First-principles data

Within DFT-PBEsol, InGaNSb (Pmm2) is found to have a cell volume V (4 atoms) of 82.50 Å³.

Within DFT-r2SCAN, CuNiGa<sub>4</sub>S<sub>8</sub> (P1) is found to have a cell volume V of 285.6 Å³, a number of formula units Z of 1 and a volume per atom of 20.40 Å³.

hexagonal Ag<sub>2</sub>O was studied in DFT-PBE, where its cell volume V (3 atoms) equals 44.22 Å³ and its volume per atom equals 14.74 Å³.

Within r2SCAN+rVV10, Cu<sub>2</sub>Br<sub>3</sub>Cl (C2/m) is found to have a cell volume V of 574.8 Å³ and a number of atoms in the cell of 24.

K2AgVSe4 (Fddd) was studied in DFT-PBE, where its cell volume V (64 atoms) equals 1950 Å³.

Mg<sub>2</sub>PdBi (P4/mmm) was studied in PET-OMat-S (machine-learned potential) (remark: doubtful: it relaxed to a cell whose proportions differ from the given one's by over 8%), where its cell volume V (4 atoms) equals 88.02 Å³.

Sr<sub>2</sub>ZnRuO<sub>6</sub> (I4/m) was studied in DFT-r2SCAN, where its cell volume V (Z = 2) equals 244.2 Å³ and its volume per atom equals 12.21 Å³.

W<sub>2</sub>Al<sub>4</sub>Si (P2/m) was studied in DFT-r2SCAN, where its cell volume V equals 203.6 Å³ and its number of atoms in the cell equals 14.

Within MACE-MPA-0 (machine-learned potential), Zr<sub>2</sub>Tl (I4/mmm) is found to have a cell volume V of 138.5 Å³ and a number of formula units Z of 2.

Within r2SCAN+D3(BJ), CI<sub>2</sub>OS (P2<sub>1</sub>/c) is found to have a cell volume V of 584.7 Å³ and a number of atoms in the cell of 20.

Within DFT-r2SCAN, SrNiAsH (P4/nmm) is found to have a cell volume V (8 atoms) of 137.7 Å³.

Within DFT-r2SCAN, KCuO3 (Pm-3m) is found to have a cell volume V (5 atoms) of 58.10 Å³ and a volume per atom of 11.62 Å³.

Within DFT-r2SCAN, TiFeTe (F-43m) is found to have a cell volume V (Z = 4) of 199.8 Å³.

Within MACE-MPA-0 (machine-learned potential), Sn<sub>2</sub>GeSiO<sub>8</sub> (Cmm2) is found to have a cell volume V of 254.9 Å³ and a number of atoms in the cell of 24.

InGa<sub>2</sub>AlP<sub>4</sub> (I-4) was studied in DFT-r2SCAN, where its cell volume V equals 344.6 Å³, its number of formula units Z equals 2 and its volume per atom equals 21.54 Å³.

Ba<sub>2</sub>SrHfTi<sub>2</sub>O<sub>9</sub> (Cmmm) was studied in MACE-MPA-0 (machine-learned potential), where its cell volume V equals 403.1 Å³ and its number of formula units Z equals 2.